Computed values

[r²SCAN] VWPt2 (Cmmm): TN = 440 K, TMF = 655 K, magnon bandwidth = 470 meV, maximum magnon propagation speed = 120 km s⁻¹
[r²SCAN] SrZnSi (P6_3/mmc): average DOS within approximately ±0.2 eV of the Fermi level = 0.191 states/eV per atom
[r²SCAN] PdCrTeO6 (P42nm): 4d-projected local density of states at the Fermi level per eV per palladium atom = 0.57, 3d-projected local density of states at the Fermi level per eV per chromium atom = 0.10, 5s-projected local density of states at the Fermi level per eV per tellurium atom = 0.030, 5p-projected local density of states at the Fermi level per eV per tellurium atom = 0.017, 2p-projected local density of states at the Fermi level per eV per oxygen atom = 0.077
[r²SCAN] BaNiCuSb2 (I-4m2): reflectance (λ = 450 nm) = 36 %, reflectance (λ = 550 nm) = 39 %, reflectance (λ = 633 nm) = 48 %, reflectance (λ = 650 nm) = 50 %